{"formula": "tetragonal Rh₂VGe", "sg": "#139", "xc": "r2SCAN meta-GGA", "electric field gradient (EFG) Vzz at rhodium nuclei [×10²¹ V/m²]": 2.53, "η of the EFG at Rh": 0.09, "electric field gradient (EFG) Vzz at vanadium nuclei [×10²¹ V/m²]": -4.12, "η of the EFG at V": 0.12, "unsigned quadrupole coupling constant (QCC) of V [MHz]": 5.18, "highest ν_NQR(V) [MHz]": 1.11}
{"formula": "cubic Ra₂ZnIrO₆", "sg": "#225", "xc": "r2SCAN meta-GGA", "electric field gradient (EFG) Vzz at radium nuclei [×10²¹ V/m²]": 1.61, "η of the EFG at Ra": 0.00, "electric field gradient (EFG) Vzz at zinc nuclei [×10²¹ V/m²]": -0.046, "η of the EFG at Zn": 0.00, "unsigned quadrupole coupling constant (QCC) of Zn [MHz]": 0.134, "highest ν_NQR(Zn) [MHz]": 0.040}